Na2PtI6 [R-3]
functional: rVV10
volume of the unit cell (hexagonal axes, Z = 3): 944.9 Å³
volume per atom: 35.00 Å³

RbCdIn6 [P4/mmm]
functional: r2SCAN+rVV10
unit cell volume (Z = 1): 232.9 Å³
volume per atom: 29.11 Å³